Computed values

| Crystal | Symmetry | Theory | Result |
|---|---|---|---|
| Be4IrAl | F-43m | r²SCAN | unit cell volume (Z = 4) 226.3 Å³ |
| NiBiTe | Pmn21 | r²SCAN | volume of the unit cell (6 atoms) 140.0 Å³ |
| GdY2Fe9 | R3m | SevenNet-l3i5 (machine-learned potential) | volume of the unit cell (hexagonal axes) 555.0 Å³; number of formula units Z 3 |
| Pd5BaSb4 | I-4, no. 82 | GGA-PBEsol | conventional cell volume 465.4 Å³; number of formula units Z 2 |
| W8Ta2Ti | C2/m, no. 12 | GGA-PBEsol | unit cell volume (Z = 2) 350.3 Å³ |
| barium bismuthate | P-1, no. 2 | GGA-PBEsol | cell volume V 365.4 Å³; number of atoms in the cell 20 |
| Bi16Se3 | R-3m, no. 166 | r2SCAN+D4 | volume of the unit cell (hexagonal axes) 1962 Å³; number of formula units Z 3 |
| zinc germanium nitride | R3m, no. 160 | GGA-PBE | conventional cell volume (hexagonal axes) 143.8 Å³; number of atoms in the cell 12 |
| TiAg3Al8 | C222 | GGA-PBEsol | volume of the unit cell 420.4 Å³; number of formula units Z 2 |
| Ti3Sr2BaO9 | P4/mmm, no. 123 | SevenNet-l3i5 (machine-learned potential) | unit cell volume (15 atoms) 188.4 Å³ |
| LiCoLa2C | P4/mmm, no. 123 | r2SCAN+rVV10 | unit cell volume (Z = 1) 104.5 Å³; volume per atom 20.89 Å³ |
| Sc4Au4SnGe3 | P-43m | SCAN | unit cell volume 244.6 Å³; number of formula units Z 1 |
| Ru2Ti2Cu3O12 | Pn-3, no. 201 | r2SCAN+U | cell volume V 396.3 Å³; number of formula units Z 2 |
| In5Cu6Ag | P3m1, no. 156 | r²SCAN | unit cell volume (12 atoms) 212.6 Å³; volume per atom 17.72 Å³ |
| chalcopyrite lithium gallium selenide | - | GGA-PBE | cell volume (Z = 4) 384.6 Å³ |
| GaSc5N6 | P2/m, no. 10 | GGA-PBEsol | unit cell volume 130.6 Å³; number of formula units Z 1; volume per atom 10.89 Å³ |
| CdEuBr4 | P2/m, no. 10 | r2SCAN+rVV10 | volume of the conventional unit cell 191.8 Å³; number of atoms in the cell 6 |
| Ca3PbO4 | Pm-3m, no. 221 | rSCAN | unit cell volume (8 atoms) 119.4 Å³; volume per atom 14.92 Å³ |
| Mo2AcRbO8 | I-4, no. 82 | r²SCAN | cell volume (Z = 2) 387.4 Å³ |
| Pt2PdAs2 | R-3m, no. 166 | GGA-PBEsol | unit cell volume (hexagonal axes, 15 atoms) 256.4 Å³ |
| GeO | Imm2 | rVV10 | unit cell volume 158.8 Å³; number of atoms in the cell 8 |
| HgNa3 | I4/mmm, no. 139 | PET-OMat-S (machine-learned potential) | cell volume 236.4 Å³; number of formula units Z 2 |
| In3Ni6Tm2 | R-3c, no. 167 | GGA-PBE | unit cell volume (hexagonal axes, Z = 6) 1092 Å³ |
| Au2Y | I4/mmm, no. 139 | revTPSS | volume of the conventional unit cell 122.1 Å³; number of atoms in the cell 6 |